Calculated properties

1. H4 Ru1 Sm1 in Cmcm: HSE06+D3 volume of the unit cell (Z = 4) 215.5 Å³, volume per atom 8.980 Å³
2. SrZnO2 in Pnma: rigid-ion Morse (force field) volume of the unit cell 222.9 Å³, number of atoms in the cell 16
3. In1 Sc1 Te2 in R-3m: r2SCANh volume of the unit cell (hexagonal axes) 371.3 Å³, number of formula units Z 3
4. Bi1 O6 Rb1 Ti2 in R3m: r2SCAN volume of the unit cell (hexagonal axes, Z = 3) 386.1 Å³
5. Hg1 S2 Se1 Zn2 in Imm2: PBEsol volume of the unit cell 264.9 Å³, number of formula units Z 2, volume per atom 22.08 Å³
6. TiNb3S8 in P-3m1: r2SCAN+D3(BJ) volume of the unit cell (Z = 1) 230.7 Å³
7. In15 S48 Sb1 Sc16 in P1: HSE06+D3 volume of the unit cell 1782 Å³, number of formula units Z 1
8. As2 Ga2 In1 Sb1 in Imm2: PET-OMAD-S (machine-learned potential) volume of the unit cell 316.7 Å³, number of formula units Z 2
9. Cu1 Ru2 Sn3 Zr3 in P-62m: r2SCAN volume of the unit cell 168.3 Å³, number of formula units Z 1
10. celestine (SrSO4): PBEsol volume of the unit cell (24 atoms) 305.0 Å³
11. Cs2NaLiTeSe in I212121: PBEsol+D3(BJ) volume of the unit cell (24 atoms) 756.8 Å³
12. La1 Pt1 Sn1 in P-62m: PET-OMat-S (machine-learned potential) volume of the unit cell (9 atoms) 217.7 Å³, volume per atom 24.19 Å³
13. Ag2 O6 Si1 Te1 in R3: PBEsol volume of the unit cell (hexagonal axes, Z = 3) 366.5 Å³, volume per atom 12.22 Å³
14. Ca10Pt7Si3 in P63/mcm: r2SCAN volume of the unit cell 919.2 Å³, number of atoms in the cell 40
15. F6 Tl2 W1 in P-3m1: CHGNet 0.3.0 (machine-learned potential) volume of the unit cell 161.8 Å³, number of atoms in the cell 9
16. Ni1 Sc1 Si1 in Pnma: r2SCAN volume of the unit cell 176.6 Å³, number of formula units Z 4